Calculated properties

SiO2 (silica) (#224); r2SCAN meta-GGA; misfit strain for the best symmetry-preserving match to 4H-SiC(0001): 0.1 %; minimum matching area on 4H-SiC(0001) within 2% lattice mismatch: 25 Å²; lattice mismatch strain on 4H-SiC(0001) (best simple match that preserves symmetry): 0.1 %; strain ε of the best simple epitaxial fit to 4H-SiC(0001): 0.1 %